Simulation summary

Ba4SrH10 in R-3m / DFT (r2SCAN) / nearest-neighbour Sr–H distance 2.52 Å / nearest-neighbour Ba–H distance 2.72 Å
LiNdP4N8 in Pnma / DFT (r2SCAN) / mean Li Bader volume 3.0 Å^3 / mean Nd Bader volume 17.2 Å^3 / mean P Bader volume 3.4 Å^3 / mean N Bader volume 15.5 Å^3
Y2PSe in I41/amd / DFT (r2SCAN) / nearest-neighbour Y–P distance 2.75 Å / nearest-neighbour Y–Se distance 2.86 Å
Tl4CePu3S8 in R-3m / r²SCAN+rVV10 / average electron effective mass 6.30 m₀
C4H10Co2Cs2O12P4 in P21/c / r²SCAN+rVV10 / m*_DOS (electrons) 24 m₀ / CB effective density of states at 300 K 3e+21 per cm³ / energy difference from the first conduction band to the next with the same spin 0.00 eV / valence-band density-of-states effective mass 20 m₀ / effective density of states in the valence band at 300 K 2.3e+21 per cm³ / energy offset ΔE to the next same-spin valence band 0.00 eV
C6H5N3OS in P21 / r²SCAN+rVV10 shifted to the HSE06 gap / RI at 589 nm (along b) 1.74 / index of refraction for 589 nm light polarized perpendicular to the bc-plane 2.00 / n_c(589 nm) 2.36
AgCd2AlTe4(110) slab in I-4 / r²SCAN+rVV10 (remark: may be polar) / specific surface energy 0.46 J/m2
In3GaTe4 in R3m / MACE-MPA-0+D3(BJ) (machine-learned potential) (remark: without LO-TO splitting) / highest-frequency Γ mode without LO–TO splitting 229 cm⁻¹
CsNaTe in P4/nmm, holes / r²SCAN+SOC / thermoelectric power (TEP) at 900 K with doping of 1e+18 per cubic centimetre 689 μV K⁻¹ / thermoelectric power (TEP) at 900 K with doping of 1e+19 per cubic centimetre 491 μV K⁻¹ / thermoelectric power (TEP) at 900 K with doping of 1e+20 per cubic centimetre 300 μV K⁻¹ / thermoelectric power (TEP) at 900 K with doping of 1e+21 per cubic centimetre 150 μV K⁻¹
calcium metatantalate in P4/mmm, on the lattice of SrTa2O6 / DFT-PBEsol / wavenumber of the lowest-lying optical phonon at the Brillouin zone centre (negative if imaginary) -74.14 cm⁻¹ / relative permittivity ε_r (electronic contribution, averaged over directions) 5.200 / zero-frequency electronic refractive index (directional average) 2.280
BaNiTeO6 in P312 / r²SCAN+U / cell volume per atom 14.3 Å3/atom
Sr2CrVO6 in Fm-3m / r²SCAN+U / Sr-projected ⟨ω_ph⟩ 134 cm⁻¹ / Cr-projected ⟨ω_ph⟩ 314 cm⁻¹ / V-projected ⟨ω_ph⟩ 323 cm⁻¹ / O-projected ⟨ω_ph⟩ 414 cm⁻¹
MnGa2I8 in C2/m / r²SCAN+U+rVV10 / cell volume per atom 39.0 Å3/atom
LaNi2Cu2 in I4/mmm / DFT (r2SCAN) / occupation n_5d per La atom 2.4 / occupied La 5d band center relative to the Fermi level -2.59 eV / occupation n_4f per La atom 0.2 / occupied La 4f band center relative to the Fermi level -1.76 eV / occupation n_3d per Ni atom 8.9 / occupied Ni 3d band center relative to the Fermi level -1.64 eV
GdLu3S6 in P21/m, at 300 K / DFT (r2SCAN) / median mean free path Λ of thermal energy carriers 34 nm / median group speed of heat-conducting phonon modes 2.1 km s⁻¹ / median lifetime of heat-carrying phonons 15 ps
Mn3Ir in Pmmn / DFT (r2SCAN) / 44 component of the elastic stiffness tensor in Voigt notation 61.2 GPa / 55 component of the elastic stiffness tensor in Voigt notation 39.1 GPa / 66 component of the elastic stiffness tensor in Voigt notation 57.7 GPa
BaP2 in Pc / r²SCAN+rVV10 / elastic shear modulus 23.8 GPa / Young's modulus 59.1 GPa / Poisson's ratio 0.24 / density 4.14 g/cm3 / bulk modulus of elasticity 37.8 GPa / A_U 0.36
FeAgZn2 in P4/mmm / DFT (r2SCAN) / Fe 3d contribution to N(E_F) in states per eV per Fe atom 0.78 / Ag 4d contribution to N(E_F) in states per eV per Ag atom 0.035 / Zn 3d contribution to N(E_F) in states per eV per Zn atom 0.008
Y4IrSe3 in Cmmm / hybrid DFT (HSE06) / magnitude of the largest Y magnetic moment within atomic spheres 0.13 μ_B
film of R-3c Ga2O3(0001) on Fm-3m Cu(111) / r²SCAN+rVV10 (remark: this method missed its lab check) / total (electronic + ionic) dielectric constant of the film's bulk phase along the interface normal 17.9 / electronic contribution to the film material's bulk dielectric constant along the normal 3.95
CsYIn2I4Br2 in P1, -1% uniaxial strain along [001] / DFT-PBEsol / maximum distance from In to its first-shell neighbors 3.465 Å / average strain perpendicular to the loading direction 0.321 %
Ga3BNSb3 in Cm / DFT-PBEsol (remark: without LO-TO splitting) / highest-frequency Γ mode without LO–TO splitting 923 cm⁻¹
In0.625Ga0.375As0.9375P0.0625/In0.625Al0.375As0.9375P0.0625, strained to In0.625Al0.375As0.9375P0.0625 (001) / HSE06+SOC / electron barrier from In0.625Ga0.375As0.9375P0.0625 into In0.625Al0.375As0.9375P0.0625 0.415 eV / hole barrier from In0.625Ga0.375As0.9375P0.0625 into In0.625Al0.375As0.9375P0.0625 0.197 eV / theoretical band gap of In0.625Ga0.375As0.9375P0.0625 0.576 eV / theoretical band gap of In0.625Al0.375As0.9375P0.0625 1.19 eV
Au(111) on CaF2(111) (fluorite structure) / r²SCAN+rVV10 (remark: this method failed a lab check: a work of adhesion's change between two substrates) / separation work 0.42 J/m2 / min(W_sep, 2γ_metal) 0.42 J/m2 / θ_c 131 degrees
Sc2Pd2Si3 in Cmcm / DFT (r2SCAN) / reflectance at 450 nm 46 % / reflectance at 550 nm 50 % / reflectance at 633 nm 51 % / reflectance at 650 nm 51 %
Ta4N5 in I4/m, N vacancy migration, path: the easiest / r²SCAN on a learned potential's paths / migration energy barrier 3.54 eV
Mn6FeCo3Ge6 in P312 / DFT (r2SCAN) / N(E) within ~0.4 eV of E_F 0.561 states/eV per atom / spin polarization near the Fermi level -42.28 % / highest spin magnetic moment among all atomic sites 3.382 μ_B
Ti3Cr2C2N3 in I4mm, at 4 GPa / DFT-PBEsol / a 2.932 Å / cell length c 20.80 Å / density 5.828 g/cm3 / mean nearest-neighbor separation 2.046 Å / distance from titanium to the closest atom in its first coordination shell 2.056 Å / maximum distance from Ti to its first-shell neighbors 2.145 Å
HgGeSe in Pmn21 / r²SCAN+SOC (remark: The undoped crystal's own electrons and holes change the coefficient by 10 μV/K or more up to 10¹⁹ per cm³ at 600 K and up to 10²⁰ at 900 K, and the second set's often at heavier doping and lower temperature too. Those values, of which some even have their sign reversed, hang on the gap, and on giving electrons and holes the same relaxation time. r2SCAN usually makes a gap too narrow. HSE06 gives these bands a gap of 0.45 eV) / 300 K thermoelectric power (TEP) without doping -212 μV K⁻¹ / 600 K thermoelectric power (TEP) without doping -127 μV K⁻¹ / 900 K thermoelectric power (TEP) without doping -105 μV K⁻¹
monolayer PdS2 on Al(111) / r²SCAN+rVV10 with HSE06 band edges (remark: the sheet didn't stay whole; this method failed a lab check: a barrier's change between two contacts, against spectra) / Schottky barrier Φ_n 0.762 eV / Schottky barrier Φ_p 1.475 eV
lithium calcium silicate in I-42m / DFT (r2SCAN) (remark: signs depend on the cell's orientation) / r63 (ionic) 0.46 pm/V / r41 (ionic) 0.07 pm/V
Sc3PuS6 in P21/m / r²SCAN shifted to the HSE06 gap / long-wavelength refractive index 2.79 / electronic part of the relative permittivity (ε_el) 7.76 / real refractive index (589 nm) 2.90 / Δn (long-wavelength limit) 0.146 / birefringence at 589 nm 0.191 / threshold energy for direct absorption of 1 per micrometer 1.47 eV